First-principles data

Within r2SCAN+U with the gap of HSE06, with independent particles, monoclinic Mn2V3O8 in C2/m is found to have a film k at 193 nm of 0.98 and a film refractive index at 193 nm of 2.26.